Simulation summary

We ran PET-OMAD-S (machine-learned potential) on Pb3 S1 Te3 Zn1 (space group R3m) (using the Hg3ZnSTe3 cell parameters) and found that its lowest q = 0 optical phonon frequency ν_opt (minus sign if imaginary) is -45.87 cm^-1.

When dithallium selenide (space group P-3m1) (using the In2Se cell parameters) is calculated with DFT-r2SCAN, the lowest q = 0 optical phonon frequency ν_opt (minus sign if imaginary) is 68.27 cm^-1.

We ran HSE12 on elpasolite Cs2KCuF6 ((111) biaxial strain, ε = -2.4%) and found that its lowest q = 0 optical phonon frequency ν_opt (minus sign if imaginary) is 62.75 cm^-1.

We ran r2SCAN+rVV10 on GeSb2Te4 (space group R3m) (+2.25% shear strain between [1-100] and [0001]) and found that its lowest q = 0 optical phonon frequency ν_opt (minus sign if imaginary) is 34.97 cm^-1.

When Ag5 Ba2 La1 S1 Se5 (space group Cm) (+1% (010) biaxial strain, out-of-plane dimension fixed) is calculated with DFT-PBEsol, the lowest q = 0 optical phonon frequency ν_opt (minus sign if imaginary) is 34.20 cm^-1.

We ran DFT-PBEsol on B2 Ge1 Se4 (space group I422) and found that its lowest q = 0 optical phonon frequency ν_opt (minus sign if imaginary) is -79.48 cm^-1, its mean clamped-ion dielectric constant is 13.81 and its long-wavelength refractive index n∞ averaged over polarisation directions is 3.716.

When scandium indium aluminum nitride (Sc2InAl2N5) (space group C2/m) ((001) biaxial strain, ε = -1%) is calculated with DFT-r2SCAN, the lowest q = 0 optical phonon frequency ν_opt (minus sign if imaginary) is 171.0 cm^-1, the mean clamped-ion dielectric constant is 7.006 and the long-wavelength refractive index n∞ averaged over polarisation directions is 2.647.

We ran PET-MAD-S 1.6 (machine-learned potential) on TiRh2Sn intermetallic (space group I4/mmm) and found that its lowest q = 0 optical phonon frequency ν_opt (minus sign if imaginary) is 108.2 cm^-1.

We ran MACE-MPA-0 (machine-learned potential) on Sn4Si3C (space group P3m1) (+2.25% biaxial strain in the (0001) plane) and found that its lowest q = 0 optical phonon frequency ν_opt (minus sign if imaginary) is 43.52 cm^-1.

We ran DFT-PBEsol on calcium palladium silicide (Ca2Pd3Si) (space group R-3m) ((11-20) biaxial strain, ε = +1%) and found that its lowest q = 0 optical phonon frequency ν_opt (minus sign if imaginary) is 84.53 cm^-1.

When Ti2WAl3 intermetallic (space group Cmmm) is calculated with DFT-r2SCAN, the lowest q = 0 optical phonon frequency ν_opt (minus sign if imaginary) is 182.3 cm^-1.

We ran MACE-MPA-0 (machine-learned potential) on SrPdP (space group I41md) and found that its lowest q = 0 optical phonon frequency ν_opt (minus sign if imaginary) is 80.48 cm^-1.

We ran MACE-MPA-0 (machine-learned potential) on YV2Al4 intermetallic (space group I4/mmm) and found that its lowest q = 0 optical phonon frequency ν_opt (minus sign if imaginary) is 130.9 cm^-1.

We ran DFT-r2SCAN on Al2 As2 Ga1 P1 (space group Immm) and found that its lowest q = 0 optical phonon frequency ν_opt (minus sign if imaginary) is 75.43 cm^-1.

When Zn2MgAl2 (space group I4/mmm) is calculated with DFT-PBEsol, the lowest q = 0 optical phonon frequency ν_opt (minus sign if imaginary) is 111.0 cm^-1, the e-ph resistivity at 300 K (I ∥ ab) is 6.494 μΩ cm, the ρc (phonon-limited, 300 K) is 20.91 μΩ cm, the λ is 0.418 and the mean free path of electrons at 300 K is 14.01 nm.

We ran DFT-PBEsol on CaCd3Zn intermetallic (space group I4mm) and found that its lowest q = 0 optical phonon frequency ν_opt (minus sign if imaginary) is 70.66 cm^-1.